Computed values

tetragonal Pb9O4Br10(110) surface (P4/n, no. 85), terminated by a half layer of Br over PbBr and, on the other side, terminated by a half layer of Br over Br and Pb by r²SCAN+rVV10 => mean specific surface energy 0.32 J/m^2, mean tensile surface stress τ (in-plane average) 0.2 N/m
cubic ZnRh2Ge(111) surface (Fm-3m, no. 225), terminated by a half layer of Rh over Ge and, on the other side, terminated by a half layer of Rh over Zn by r²SCAN => mean specific surface energy 1.52 J/m^2, mean tensile surface stress τ (in-plane average) 2.5 N/m
tetragonal Ni5La2C3(110) surface (P4/mbm, no. 127), terminated by a half layer of Ni over C and, on the other side, terminated by a half layer of Ni over La by r²SCAN => mean specific surface energy 2.03 J/m^2, mean tensile surface stress τ (in-plane average) 2.1 N/m
tetragonal HgCuAgGeTe4(001) surface (I-4, no. 82), terminated by 2 Te over AgCu and, on the other side, terminated by HgGe over 2 Te by r²SCAN+rVV10 => mean specific surface energy 0.64 J/m^2, mean tensile surface stress τ (in-plane average) 0.6 N/m
orthorhombic Al2GaIr2NiZr3(010) surface (Amm2, no. 38), terminated by a half layer of Al over Ir and, on the other side, terminated by a half layer of Al over ZrNiGa by r²SCAN => mean specific surface energy 2.13 J/m^2, mean tensile surface stress τ (in-plane average) 1.3 N/m
rhombohedral GaCu2RuSc4(0001) surface (R-3m, no. 166), terminated by a half layer of Cu over Sc by r²SCAN => mean specific surface energy 1.57 J/m^2, mean tensile surface stress τ (in-plane average) 2.0 N/m
Sr6Ga5N (R-3c), (0001) surface, ending in 3 Ga over 3 Sr and, on the other side, ending in 3 Sr over Ga by r²SCAN => mean specific surface energy 1.03 J/m^2, mean tensile surface stress τ (in-plane average) -0.3 N/m
orthorhombic In2AuNa(001) surface (Cmcm, no. 63), terminated by NaAu over In and, on the other side, terminated by In over In by r²SCAN => mean specific surface energy 0.80 J/m^2, mean tensile surface stress τ (in-plane average) 0.2 N/m
TiNb3N4 (Pm-3m), (111) surface, ending in half a plane of N over TiNb3 by r²SCAN => mean specific surface energy 2.37 J/m^2, mean tensile surface stress τ (in-plane average) 0.7 N/m
trigonal SnPd3Mg2(0001) surface (P-3m1, no. 164), terminated by a half layer of Pd over Mg, Pd and Mg and, on the other side, terminated by a half layer of Pd over Sn by r²SCAN => mean specific surface energy 1.25 J/m^2, mean tensile surface stress τ (in-plane average) 1.5 N/m
tetragonal AlAuTa2(101) surface (I4/mmm, no. 139), terminated by Au over Ta and, on the other side, terminated by Ta over Al by r²SCAN => mean specific surface energy 2.64 J/m^2, mean tensile surface stress τ (in-plane average) 3.0 N/m
Sr2Ti2O5 (Imma), (110) surface, ending in SrO over TiO2 and, on the other side, ending in TiO over SrO, TiO2, SrO and TiO by r²SCAN => mean specific surface energy 1.25 J/m^2, mean tensile surface stress τ (in-plane average) -0.6 N/m
hexagonal Co3ZrB2(10-10) surface (P6/mmm, no. 191), terminated by B over 2 Co and, on the other side, terminated by ZrCo over B by r²SCAN => mean specific surface energy 2.69 J/m^2, mean tensile surface stress τ (in-plane average) 1.9 N/m
gamma''-NbNi3 (I4/mmm), (101) surface, ending in Ni over Ni and Nb and, on the other side, ending in Ni over Nb by r²SCAN => mean specific surface energy 2.97 J/m^2, mean tensile surface stress τ (in-plane average) 2.2 N/m
hexagonal Bi5TiLa3(10-11) surface (P63/mcm, no. 193), terminated by Bi over La and, on the other side, terminated by LaBi over Bi by r²SCAN+rVV10 => mean specific surface energy 0.95 J/m^2, mean tensile surface stress τ (in-plane average) 0.7 N/m
cubic ordered Ga0.25Al0.75P(110) surface (P-43m, no. 215), terminated by Al2P2 over GaAlP2 and, on the other side, terminated by GaAlP2 over Al2P2 by r²SCAN => mean specific surface energy 1.01 J/m^2, energy separation of unfilled surface states below the conduction-band bottom 0.41 eV, mean tensile surface stress τ (in-plane average) 0.6 N/m
trigonal PtBaTeO6(10-10) surface (P312, no. 149), terminated by BaO2 over Pt and, on the other side, terminated by Te over 2 O by r²SCAN => mean specific surface energy 1.44 J/m^2, mean tensile surface stress τ (in-plane average) 0.4 N/m
tetragonal Ni3FeCa2Ge4(001) surface (P-4m2, no. 115), terminated by a half layer of Ca over Ni and, on the other side, terminated by a half layer of Ca over Ge by r²SCAN => mean specific surface energy 1.37 J/m^2, mean tensile surface stress τ (in-plane average) -0.3 N/m
ZrIr3B4 (P63/m), (11-20) surface, ending in half a plane of B over half a plane of Ir and Ir and, on the other side, ending in B over half a plane of Ir, half a plane of B and 2 Ir by r²SCAN => mean specific surface energy 2.40 J/m^2, mean tensile surface stress τ (in-plane average) 3.2 N/m
CuHg2BSe4 (I-4), (001) surface, ending in Cu (out of CuHg) over 2 Se and, on the other side, ending in Hg (out of CuHg) over 2 Se by r²SCAN => mean specific surface energy 0.39 J/m^2, mean tensile surface stress τ (in-plane average) -0.2 N/m
tetragonal Y3Si6N11(111) surface (P4bm, no. 100), terminated by 2 N over 2 Si and, on the other side, terminated by Y over 2 N by r²SCAN => mean specific surface energy 2.04 J/m^2, mean tensile surface stress τ (in-plane average) -0.3 N/m
orthorhombic Bi6Al2Ca5(120) surface (Pbam, no. 55), terminated by Ca over CaBi and, on the other side, terminated by CaBi over 2 Bi by r²SCAN+rVV10 => mean specific surface energy 0.56 J/m^2, mean tensile surface stress τ (in-plane average) 0.5 N/m
tetragonal CuPdTa3(101) surface (I4mm, no. 107), terminated by Pd over Ta and, on the other side, terminated by Ta over Cu, Ta and Ta by r²SCAN => mean specific surface energy 2.71 J/m^2, mean tensile surface stress τ (in-plane average) 1.8 N/m
cubic HfSr6O8(100) surface (Fm-3m, no. 225), terminated by O over Sr4O2 and, on the other side, terminated by Sr2HfO4 over O by r²SCAN => mean specific surface energy 0.66 J/m^2, occupied surface-state level above the bulk VBM 0.41 eV, energy separation of unfilled surface states below the conduction-band bottom 0.76 eV, mean tensile surface stress τ (in-plane average) 1.1 N/m